Al2Mg2Se5 [P-3m1], at 1 GPa by PBEsol+D3(BJ) => calculated smallest direct gap 1.273 eV
Zn2CuSr2P3 [P63/mmc] by r²SCAN => rms displacement along one axis at 298 K (Sr) 0.086 Å, rms displacement along one axis at 298 K (Cu) 0.089 Å, rms displacement along one axis at 298 K (Zn) 0.097 Å, rms displacement along one axis at 298 K (P) 0.082 Å
Au2Ni, film, in (001) orientation,, ~13 Å thick, outermost Au replaced by Pd by r²SCAN => density of states within about 0.2 eV of the Fermi level 0.634 states/eV per atom, spin polarisation near the Fermi level -54.90 %, largest spin moment on one atom 0.901 μB
MgAs2F12 [P-1] by r²SCAN+rVV10 => energy of formation -2.63 eV/atom
Y2NbMnSi2 [P-4m2] by r²SCAN => elastic constant (C11) 148 GPa, elastic constant (C12) 77.9 GPa, elastic constant (C13) 60.6 GPa, elastic constant (C33) 156 GPa, elastic constant (C44) 59.3 GPa, elastic constant (C66) 91.6 GPa
Ta2PTe2 [R-3m] by r²SCAN+rVV10 => energy of formation -0.59 eV/atom
VCoY2N4 [P-1] by r²SCAN => density 6.02 g/cm³, energy above competing phases 62 meV/atom, cohesive energy 5.87 eV/atom
GaC3NH12 [R3m] by r²SCAN+rVV10 => density 1.41 g/cm³, energy above competing phases 191 meV/atom, cohesive energy 3.58 eV/atom